DFT results

Calculations on SrLaIr [P3m1] with r²SCAN+rVV10 yield a net magnetic moment of the monolayer of 0.34 μB per formula unit, a monolayer thickness excluding van der Waals radii of 3.07 Å, a lattice strain on going from bulk to free-standing monolayer of 0.6 %, a bulk layer spacing d of 6.90 Å and a shortest distance between atoms in adjacent layers of 4.47 Å.